{"formula": "F₆HgKLiRb", "sg": "No. 119", "xc": "SevenNet-0 (machine-learned potential)", "cell volume [Å³]": 315.7, "number of formula units Z": 2}
{"formula": "Si2CGe", "sg": "Pmc21", "xc": "GFN1-xTB (tight binding)", "cell volume [Å³]": 130.0, "number of formula units Z": 2}